Computed values

Mn2V4O13 in C2 / r²SCAN+U / magnetic moment per formula unit: 0.00 μB
OsWTa in #99 / r²SCAN / net magnetic moment per formula unit: 0.00 μB
NaCl-type NpSe / DFT-LDA (remark: another spin order may be lower) / magnetic moment: 3.99 μB/formula unit
CdNa2Se2 in #72 / r²SCAN+rVV10 / net magnetic moment: 0.00 μB/formula unit